{"formula": "Ge2Se5", "sg": "C2221", "xc": "r2SCAN+rVV10", "unit cell volume [Å³]": 1547, "number of formula units Z": 8, "volume per atom [Å³]": 27.63}
{"formula": "WMgYNaO6", "sg": "P21", "xc": "r2SCAN", "unit-cell volume (Z = 2) [Å³]": 228.2}
{"formula": "LuRb3Br4Cl2", "sg": "P-1", "xc": "HISS", "unit cell volume (10 atoms) [Å³]": 382.5}
{"formula": "NdLiGeO4", "sg": "Pbcn", "xc": "r2SCAN", "volume of the conventional unit cell [Å³]": 329.6, "number of formula units Z": 4}
{"formula": "BeMgF4", "sg": "I41/a", "xc": "HSE06", "unit cell volume (24 atoms) [Å³]": 223.0}
{"formula": "CuFeBr4", "sg": "P-42c", "xc": "r2SCAN+rVV10", "unit cell volume [Å³]": 331.7, "number of formula units Z": 2}
{"formula": "InAlRaTe4", "sg": "I222", "xc": "r2SCAN", "cell volume V [Å³]": 544.7, "number of formula units Z": 2}
{"formula": "Al2Zn2Ba", "sg": "I4/mmm", "xc": "r2SCAN", "volume of the unit cell [Å³]": 221.9, "number of formula units Z": 2}
{"formula": "ZnCdTe2", "sg": "R3m", "xc": "PBEsol", "volume of the unit cell (hexagonal axes) [Å³]": 369.0, "number of formula units Z": 3}
{"formula": "fcc iridium", "xc": "PBE", "conventional cell volume [Å³]": 58.06, "number of atoms in the cell": 4, "volume per atom [Å³]": 14.52}
{"formula": "Pt4TaLa2Si3", "sg": "P-4m2", "xc": "r2SCAN+SOC", "volume of the conventional unit cell [Å³]": 189.3, "number of atoms in the cell": 10}
{"formula": "TlNi2Pd", "sg": "P4/mmm", "xc": "PBEsol", "unit cell volume (Z = 1) [Å³]": 56.32}
{"formula": "TiNbMoRh", "sg": "P4mm", "xc": "r2SCAN", "unit cell volume [Å³]": 63.08, "number of formula units Z": 1}
{"formula": "palladium ditelluride", "sg": "Pa-3", "xc": "SevenNet-0 (machine-learned potential)", "volume of the unit cell [Å³]": 299.6, "number of atoms in the cell": 12}
{"formula": "Bi3LaO6", "sg": "P2/c", "xc": "r2SCAN+rVV10", "volume of the conventional unit cell [Å³]": 362.6, "number of formula units Z": 2}
{"formula": "AuCs2I5", "sg": "I4mm", "xc": "r2SCAN+rVV10", "unit cell volume [Å³]": 729.8, "number of formula units Z": 2}
{"formula": "Cd3HgTe2Se2", "sg": "Pm", "xc": "PET-OMAD-S (machine-learned potential)", "unit cell volume [Å³]": 249.9, "number of formula units Z": 1}
{"formula": "Al2MgTe4", "sg": "Ama2", "xc": "PET-OMAD-S (machine-learned potential)", "unit-cell volume (28 atoms) [Å³]": 886.2}
{"formula": "InPd2Zr", "sg": "Fm-3m", "xc": "HSE06", "cell volume (16 atoms) [Å³]": 284.7}
{"formula": "Pd3CoSiGe3", "sg": "Pm", "xc": "AM05", "volume of the unit cell (Z = 1) [Å³]": 117.7}
{"formula": "B3N3H2", "sg": "Pm", "xc": "HSE06+D3", "volume of the conventional unit cell [Å³]": 71.52, "number of formula units Z": 1}
{"formula": "thallium monoselenide", "sg": "Fm-3m", "xc": "r2SCAN", "cell volume V (Z = 4) [Å³]": 217.5, "volume per atom [Å³]": 27.19}
{"formula": "Ga2SiO5", "sg": "P-1", "xc": "r2SCAN+rVV10", "unit cell volume [Å³]": 318.1, "number of atoms in the cell": 32}
{"formula": "AuInBa6", "sg": "I4/mmm", "xc": "PBEsol", "volume of the unit cell (16 atoms) [Å³]": 734.9, "volume per atom [Å³]": 45.93}